Calculated properties

Within r2SCAN meta-GGA, hexagonal TiRuAs [P6̄2m] is found to have an absorptive part ε2 of the interband dielectric function averaged from 800 to 2500 nm of 33.
tetragonal Pb₄MnSe₂Te₃ [I4mm] (-1.2% biaxial strain in the (001) plane) was studied in PBEsol+DMFT (remark: not the ground state), where its largest long-lived d-shell local moment in the paramagnetic state equals 4.846 μ_B and its largest unscreened (instantaneous) d-shell local moment equals 4.862 μ_B.
Within r2SCAN+rVV10, trigonal Sc₂YN₃ [P3̄m1] (remark: doubtful: it includes the strain energy of another functional's geometry) is found to have an E_f of -2.2 eV/atom.
Within r2SCAN+U, tetragonal CoMnAlO₄ [P4₁22] is found to have an in-plane (ab) electron effective mass of 1.5 m_e.